Simulation summary

We ran BLYP on B1 hafnium(IV) carbide and found that its volume of the conventional unit cell is 104.2 Å³ and its number of formula units Z is 4.
We ran rev-vdW-DF2 on YInI (P-3m1) and found that its unit cell volume (6 atoms) is 195.7 Å³ and its volume per atom is 32.61 Å³.